DFT results

formula & symmetry & functional & result \\
\hline
Sc$_6$IrO$_{12}$ & R$\bar{3}$, No. 148 & r2SCAN meta-GGA & mean phonon frequency (Sc) 271 cm-1; mean phonon frequency (Ir) 204 cm-1; mean phonon frequency (O) 440 cm-1 \\
tetrathallium mercury hexaiodide & P4/mnc, No. 128 & r2SCAN+rVV10 & mean phonon frequency (Tl) 37 cm-1; mean phonon frequency (Hg) 51 cm-1; mean phonon frequency (I) 67 cm-1 \\
CaCuO$_2$ & P4/mmm, No. 123 & r2SCAN meta-GGA & mean phonon frequency (Ca) 212 cm-1; mean phonon frequency (Cu) 225 cm-1; mean phonon frequency (O) 368 cm-1 \\
B2 ErZn & - & r2SCAN meta-GGA & mean phonon frequency (Er) 88 cm-1; mean phonon frequency (Zn) 113 cm-1 \\
GeSiS$_3$ & P2$_1$/c, No. 14 & r2SCAN+rVV10 & mean phonon frequency (Ge) 123 cm-1; mean phonon frequency (Si) 390 cm-1; mean phonon frequency (S) 252 cm-1 \\
GaTeF & Pnnm, No. 58 & r2SCAN+rVV10 & mean phonon frequency (Ga) 183 cm-1; mean phonon frequency (Te) 116 cm-1; mean phonon frequency (F) 249 cm-1 \\
Ba$_4$GeP$_4$ & P$\bar{4}$3n, No. 218 & r2SCAN+rVV10 & mean phonon frequency (Ba) 81 cm-1; mean phonon frequency (Ge) 186 cm-1; mean phonon frequency (P) 205 cm-1 \\
Ba2MgH6 & P-3m1 & r2SCAN meta-GGA & mean phonon frequency (Ba) 91 cm-1; mean phonon frequency (Mg) 252 cm-1; mean phonon frequency (H) 823 cm-1 \\
La(SeO3)F & P-1 & r2SCAN meta-GGA & mean phonon frequency (La) 138 cm-1; mean phonon frequency (Se) 248 cm-1; mean phonon frequency (O) 401 cm-1; mean phonon frequency (F) 198 cm-1 \\
V$_2$Si$_4$O$_{11}$ & P$\bar{1}$, No. 2 & r2SCAN+U & mean phonon frequency (V) 268 cm-1; mean phonon frequency (Si) 597 cm-1; mean phonon frequency (O) 524 cm-1 \\
Ga$_4$GeSb$_2$Se & I$\bar{4}$2m, No. 121 & r2SCAN+rVV10 & mean phonon frequency (Ga) 161 cm-1; mean phonon frequency (Ge) 179 cm-1; mean phonon frequency (Sb) 134 cm-1; mean phonon frequency (Se) 141 cm-1 \\
cesium hexabromouranate(IV) & Fm$\bar{3}$m, No. 225 & r2SCAN+U & mean phonon frequency (Cs) 39 cm-1; mean phonon frequency (U) 102 cm-1; mean phonon frequency (Br) 86 cm-1 \\
PtCu$_7$ & Fm$\bar{3}$m, No. 225 & r2SCAN meta-GGA & mean phonon frequency (Pt) 128 cm-1; mean phonon frequency (Cu) 168 cm-1 \\
Na$_3$Sr$_3$GaP$_4$ & P6$_3$mc, No. 186 & r2SCAN+rVV10 & mean phonon frequency (Na) 150 cm-1; mean phonon frequency (Sr) 113 cm-1; mean phonon frequency (Ga) 166 cm-1; mean phonon frequency (P) 217 cm-1 \\
Hg2BeTe3 & Cmc21 & r2SCAN+rVV10 & mean phonon frequency (Hg) 60 cm-1; mean phonon frequency (Be) 415 cm-1; mean phonon frequency (Te) 113 cm-1 \\
gallium tantalate & Cmmm, No. 65 & r2SCAN meta-GGA & mean phonon frequency (Ga) 219 cm-1; mean phonon frequency (Ta) 173 cm-1; mean phonon frequency (O) 470 cm-1 \\